## Nb5Cr4Ru (P4/mmm)
DFT (r2SCAN) results
ρλ along the worst axis: 15.5 ×10⁻¹⁶ Ω m²
transport spin polarization: -19 %

## low-temperature LaIr2Si2
DFT (r2SCAN) results
ρλ along the worst axis: 27.1 ×10⁻¹⁶ Ω m²

## Ba6Te3SeBr2 (C2/m)
r²SCAN+rVV10 results
ρλ along the worst axis: 37.6 ×10⁻¹⁶ Ω m²

## Au1 Bi4 Pt3 Sr2 (P-4m2)
r²SCAN+rVV10 results
ρλ along the worst axis: 39.4 ×10⁻¹⁶ Ω m²